Formula, Space group, System, Theory, Remark, Result
Hf2RhIrBi2, Pm, -, r2SCAN, -, electron occupation of the 5d subshell per hafnium atom 2.9; DOS-weighted average of E − E_VBM over occupied Hf 5d states -2.40 eV; electron occupation of the 4d subshell per rhodium atom 8.4; DOS-weighted average of E − E_VBM over occupied Rh 4d states -2.82 eV; electron occupation of the 5d subshell per iridium atom 8.1; DOS-weighted average of E − E_VBM over occupied Ir 5d states -2.97 eV
SrAl2Te4, I422, at 600 K, r2SCAN+rVV10, -, median mean free path of heat carriers 6.9 nm; median group velocity v_g of the heat carriers 1.7 km/s; median lifetime of the phonons responsible for heat conduction 4.8 ps
MnNb6O4, P4/mmm, -, r2SCAN, -, largest site-resolved magnetic moment 3.72 Bohr magnetons; spontaneous magnetization 0.00 T; abs((N_↑ − N_↓)/(N_↑ + N_↓)) at E_F 0.00 %; E(lowest non-FM order) − E(FM) -62 meV per magnetic atom
Hf3ZrN4, P63/mmc, "(10-10) surface, ending in Zr (out of Hf2ZrN2) over 2 N (out of Hf2N4), 2 Hf (out of Hf2ZrN2), ZrN2 (out of Hf2ZrN2), Hf2N2 (out of Hf2N4), Hf2N2 (out of Hf2ZrN2) and Hf2ZrN2", r2SCAN, -, outward shift δz of outer Zr atoms with respect to mid-slab -0.34 angstrom
γ-Ba4Ta2O9, P63/m, electrons, r2SCAN+SOC, -, peak thermoelectric power factor per relaxation time at 300 K 16 ×10¹⁰ W/(m K² s); peak thermoelectric power factor per relaxation time at 600 K 27 ×10¹⁰ W/(m K² s); peak thermoelectric power factor per relaxation time at 900 K 32 ×10¹⁰ W/(m K² s)
RbSn2VBr8, P-1, -, r2SCAN+U+rVV10, -, effective valence band density of states (300 K) 2e+20 per cm³; VB1–VB2 splitting in the spin channel of the VBM 0.00 eV; splitting between the highest spin-up and highest spin-down valence states 0.03 eV
PbFe2S4, I4/m, -, r2SCAN, without LO-TO splitting, highest phonon wavenumber at q = 0 (without LO–TO splitting) 392 cm^-1
BaNi(SeO3)2, Pnma, -, r2SCAN+U, -, energy above the convex hull 0.0 meV/atom; mass density 5.05 g/cm³
V6W5Al, Immm, -, r2SCAN, -, small-sphere absorption in water over the 400–700 nm range 11 μm²/μm³; small-sphere absorption in water over the 700–1350 nm range 3.4 μm²/μm³
Cmc21 Si2N2O(110) on Pnma YCrO3(110), -, -, r2SCAN+rVV10, -, work of separation W_sep 2.54 J/m2; minimum interfacial distance 1.65 angstrom; interfacial dipole 2.99 eV
Pb2ScInBr8, P2/m, -, r2SCAN shifted to the HSE06 gap+SOC, -, computed energy difference ΔE (absorption onset minus band gap) 0.27 eV; optical absorption edge at 10 μm⁻¹ (direct transitions only) 2.77 eV; absorption coefficient at 589 nm from direct transitions 0.00 per μm; limiting efficiency of a 0.5-micrometre-thick solar cell based on the direct absorption spectrum 14.7 %
K3O4F, I4/mmm, -, SevenNet-0 (machine-learned potential), -, volume 18.8 Å³/atom
orthorhombic GdNiO3, -, "neutral V_{Gd} defect, Gd-rich", r2SCAN+U, -, formation energy before relaxation 13.97 eV
bcc potassium(110)/tetragonal zinc fluoride (100) stack, -, -, r2SCAN+rVV10, -, minimum interfacial distance 2.46 angstrom; interfacial dipole -2.22 eV
C4Cl3CoO4Si, R3, -, LDA+U, -, computed minimum direct energy gap 4.012 eV
I41md NbP(001) on P21/c GeS2(001), -, -, r2SCAN+rVV10, -, minimum interfacial distance 2.37 angstrom